HSE06 gives v_S in PtP₂S₆ in C2 (site 4c at 0.24 0.84 0.24) (remark: further charges may be stable) a (0/+1) thermodynamic transition level above the valence band edge of 0.23 eV, a (0/+1) thermodynamic transition level below the conduction band edge of 1.68 eV, a (−1/0) thermodynamic transition level above the valence band edge of 1.11 eV and a (−1/0) thermodynamic transition level below the conduction band edge of 0.80 eV.

r2SCAN+rVV10 predicts that PtPdRu₂O₈ in Immm has a density of states within about 0.4 eV of the Fermi energy of 0.572 states/eV per atom.

r²SCAN predicts that Cu₂Ca₃O₄Cl₂ in I4/mmm (at 300 K) has a phonon thermal conductivity of 3.7 W m⁻¹ K⁻¹, a lattice thermal conductivity κ_pure of isotopically pure material of 3.7 W m⁻¹ K⁻¹, a lattice thermal conductivity including grain-boundary scattering (100 nm grains) of 3.2 W m⁻¹ K⁻¹, a phonon thermal diffusivity of 1.5 mm²/s, a ρc_v of 2.48 MJ/(m³ K) and a heat-capacity-weighted anharmonic phonon linewidth as a percentage of frequency of 3.6.

r2SCAN+rVV10 gives C10H22N2O4Zn in C2/c a convex hull distance ΔE_hull of 107 meV per atom, an atomisation energy per atom of 4.26 eV/atom and a ρ of 1.58 g/cm3.

r²SCAN predicts that Sc3Cu2Ga3 in Cmcm has an imaginary dielectric function ε_2 (interband only) at 0.5 eV of 60, an imaginary dielectric function ε_2 (interband only) at 0.75 eV of 56, an imaginary dielectric function ε_2 (interband only) at 1 eV of 44, an imaginary dielectric function ε_2 (interband only) at 1.25 eV of 30, an imaginary dielectric function ε_2 (interband only) at 1.5 eV of 21 and an imaginary dielectric function ε_2 (interband only) at 2 eV of 13.

r²SCAN predicts that europium hydride bromide in P4/nmm (at 300 K) has a median velocity of phonons carrying heat along the worst-conducting direction of 0.90 km/s and a median τ of heat-carrying phonons along the direction of lowest κ of 7.5 ps.

HSE06 with spin–orbit coupling gives hole-type charge carriers in aluminum monotelluride in P6₃/mmc a Seebeck coefficient (1e+18 cm⁻³ doping, 300 K) of 413 uV/K, a Seebeck coefficient (1e+19 cm⁻³ doping, 300 K) of 222 uV/K and a Seebeck coefficient (1e+20 cm⁻³ doping, 300 K) of 76 uV/K.

r2SCAN+rVV10 gives BeCaKBr₅ in C2/c an electron DOS mass m_de of 0.43 m₀, an effective conduction band density of states (300 K) of 7.2e+18 cm⁻³, an energy difference between the first and second conduction bands of 0.22 eV, an effective mass (holes) of 3.9 m₀, a valence band DOS mass of 5.5 m₀ and an effective density of states for holes at T = 300 K of 3.2e+20 cm⁻³.

r²SCAN predicts that monoclinic Cu2GeS3 in Cc has a high-frequency relative permittivity of 11.5, an ionic dielectric constant of 2.38, a refr. index of 3.39, a double refraction of 0.243, a below-bandgap Fresnel reflectance of 0.297 and an electronic polarizability of 20.4 Å³ per formula unit.

r²SCAN gives LiAlSnTa2WO12 in P-421m a magnetic moment per atom of 0.00 μB/atom.

r²SCAN predicts that Pt₃LaGe₂ in C2/m has a La-5d N(E_F) per eV per La atom of 0.57, a La-4f N(E_F) per eV per La atom of 0.088, a Pt-5d N(E_F) per eV per Pt atom of 0.41, a Ge-4s N(E_F) per eV per Ge atom of 0.036 and a Ge-4p N(E_F) per eV per Ge atom of 0.42.

PET-OMat-S (machine-learned potential) gives Al₃InBN₅ in Cm a formation enthalpy of -0.90 eV/atom.

r²SCAN gives Sn₃Ge₅ in Cm (+3% biaxial strain in the (001) plane, other dimensions held) a lowest q = 0 optical phonon frequency ν_opt (minus sign if imaginary) of 47.20 cm-1.

r²SCAN predicts that Ga₂AuBa₆N in P2₁/c has a nearest-neighbour Ba–N distance of 2.74 Å, a nearest-neighbour Ba–Au distance of 3.24 Å and a nearest-neighbour Ba–Ga distance of 3.42 Å.

r²SCAN gives In3Al2GaSb6 in P31m a lattice parameter along the a axis of 7.757 Å, a c-axis length of 7.399 Å, a ρ of 5.162 g/cm3, a mean nearest-neighbor separation of 2.711 Å, a shortest Al–neighbor distance in the first coordination shell of 2.676 Å and a longest Al–neighbour distance in the first coordination sphere of 2.723 Å.

MS-PBEl gives Ni₂Ti in Fmmm a density of states within about 0.4 eV of the Fermi energy of 0.916 states/eV per atom.